Computed values

BaNiSi(001) in No. 64, 15.0-Å-thick slab; r2SCAN; density of states within about 0.2 eV of the Fermi level 0.767 states/eV per atom